## V2Ti2O9 (C2/m)
r²SCAN results
volume of the unit cell: 649.0 Å³
number of atoms in the cell: 52

## GeSn4C (P3m1)
r²SCAN results
volume of the unit cell: 159.1 Å³
number of atoms in the cell: 6

## ReTa (Cmmm)
DFT-LDA results
volume of the unit cell (Z = 2): 62.41 Å³
volume per atom: 15.60 Å³

## Co3NiGe3Si (R3)
PET-MAD-S 1.6 (machine-learned potential) results
volume of the unit cell (hexagonal axes, 24 atoms): 280.6 Å³

## gamma-PbCsI3 (Pnma)
HSE results
volume of the unit cell (Z = 4): 993.2 Å³

## Cu2CeSi2 (I4/mmm)
r²SCAN results
volume of the unit cell: 164.0 Å³
number of formula units Z: 2

## ErCl2 (P6_3/mmc)
r²SCAN+D4 results
volume of the unit cell (Z = 2): 150.1 Å³

## AuBa2 (P-3m1)
vdW-DF2 results
volume of the unit cell (Z = 1): 158.9 Å³